At the PBEsol level, Ti2Sn in P63/mmc shows a unit cell volume (6 atoms) of 106.1 Å³.
At the PET-MAD-S 1.6 (machine-learned potential) level, CaCd2PdPt in Cmcm shows a unit cell volume of 429.4 Å³ and a number of formula units Z of 4.